Calculated properties

- Al4SbP3 (space group P-43m): DFT-PBEsol bulk modulus K 76 GPa
- Sn2GeSi (space group P3m1), Ga substituting for Si (next to 1 Ge and 3 Sn), 1 in 8: DFT-PBEsol mean density of states in a window of roughly ±0.4 eV centred on E_F 0.149 states/eV per atom
- Pt2In3 (space group P-3m1): WC atomic volume 19.9 A^3/atom
- Zr2HfN3 (space group P-3m1): DFT-r2SCAN mean density of states in a window of roughly ±0.2 eV centred on E_F 0.303 states/eV per atom, G_VRH 161.5 GPa, modulus of elasticity (Hill average) 403.4 GPa, elastic tensor component C11 474.9 GPa, elastic tensor component C12 150.0 GPa, elastic tensor component C13 179.9 GPa
- rock-salt HfN (space group Fm-3m): DFT-PBEsol enthalpy of formation -1.88 eV per atom [measured: formation enthalpy -369.4 kJ/mol (NaCl type)]
- LiTlO2 (space group R-3m): DFT-HSE06 computed direct band gap 2.18 eV
- YNiC (space group I41md): DFT-r2SCAN net magnetization 0.00 μB per atom
- Hg5Na3Sb (space group P63/mcm): DFT-r2SCAN enthalpy of formation -0.24 eV per atom
- OsPTe (space group P21/c): DFT-HSE06 computed direct band gap 1.58 eV
- NiBaP2 (space group Cmcm): DFT-r2SCAN net magnetization 0.00 μB per atom
- hcp Hf (space group P63/mmc), +6.75% shear strain between [1-100] and [11-20]: DFT-PBEsol room-temperature resistivity 44.5 μΩ cm [measured: unstrained Hf (hcp, P63/mmc): resistivity 35.1 μΩ cm (293 K)]
- GaInCdTe4 (space group I-4): at 0 K, r2SCAN+rVV10 largest linear electro-optic coefficient at constant strain 6.60 pm/V, constant-strain EO figure of merit n³r in the most favorable direction 170.3 pm/V, highest ratio of constant-strain n³r to relative permittivity along the field 14.66 pm/V
- PtAl3 (space group P-6m2): PET-OMAD-S (machine-learned potential) elastic tensor component C44 35.35 GPa, Poisson's ratio (Hill) 0.386, longitudinal wave velocity of the polycrystalline aggregate 4.364 km s⁻¹, polycrystalline shear wave velocity 1.884 km s⁻¹, θ_D from elastic constants 253.8 K
- 10^18.6 cm⁻³ Na-doped SnS from growth at 350 °C and anion share 1: VASP (PBEsol with hybrid band edges) (remark: in holes, at the solubility limit) log10 of the maximum achievable doping in cm⁻³ 19.86
- InP, ε_[111] = -0.5%, uniaxial: GW (G0W0@PBE) computed minimum direct band gap 1.292 eV [measured: unstrained InP (cubic (-43m), F-43m): band gap 1.35 eV]
- wurtzite AlN (space group P63mc): DFT (LDA) hole effective mass m_h* harmonically averaged over directions 0.700 m_e